Calculated properties

formula	space group	system	theory	remark	result
rhombohedral SrRu2O8	R-3	neutral O monovacancy (VO), Wyckoff position 18f (0.06, 0.26, 0.61), in the O-rich limit	r²SCAN	-	E_form 0.91 eV
Pd(001) coating on CaCO3(10−14)	-	-	r²SCAN+rVV10	this method failed a lab check: a work of adhesion's change between two substrates	W_sep 0.75 J/m²; work of adhesion (capped at twice the metal surface energy) 0.75 J/m²; contact angle θ 130 degrees
zinc-blende HgSe	F-43m	electrons	HSE06+SOC	-	Seebeck coefficient (1e+18 cm⁻³ doping, 300 K) -77 μV/K; Seebeck coefficient (1e+19 cm⁻³ doping, 300 K) -43 μV/K
orthorhombic SrTi2SnO6	Amm2	-	r²SCAN	-	calculated density 4.95 g/cm3; E_hull (compound itself excluded from the hull) 34 meV/atom; crystal binding energy relative to isolated atoms 6.12 eV atom⁻¹
orthorhombic Sc2AuAs	Cmcm	-	r²SCAN	-	ΔH_f -1.16 eV atom⁻¹
KTi5S8	C2/m	-	r²SCAN	-	worst-axis resistivity scaling figure of merit ρ_0 × λ 129 ×10⁻¹⁶ Ω m²
tetragonal NdBi2O4Cl	P4/mmm	-	HSE	-	electronic dielectric constant 4.91; refractive index 2.22; double refraction 0.160; normal-incidence reflectivity from ε_∞ 0.143; electronic dipole polarizability 18.9 Å³ per formula unit
Cu on InP(110)	-	-	r²SCAN	-	interface energy 1.02 J/m²
arsenopyrite-type RuAsS	-	-	r²SCAN	-	B/G 1.44; longitudinal acoustic velocity 6.70 km s⁻¹; transverse speed of sound 4.02 km s⁻¹; mean acoustic wave velocity 4.45 km s⁻¹; Debye characteristic temperature 523 K; κ_min 1.3 W/m·K
tetragonal YCu2Sb2O4Se2	I4/mmm	-	r²SCAN+rVV10	-	CIELAB lightness L* 59; redness (a*) -2; b* 3; metric chroma C*_ab 4
trigonal ordered HfSe0.75S1.25	P3m1	-	HSE06+D3(BJ)	-	calculated electronic band gap 1.30 eV
tetragonal YNb2Ir2	I4/mmm	-	r²SCAN	-	unscreened intraband plasma energy 4.21 eV; smallest principal Drude plasma energy ħω_p 3.85 eV; lowest plasmon energy 14.67 eV; percentage of solar radiation absorbed by an opaque slab 49 %; daylight transmission at 10 nm thickness 25 %; width of the photon-energy range with hyperbolic dispersion 0.00 eV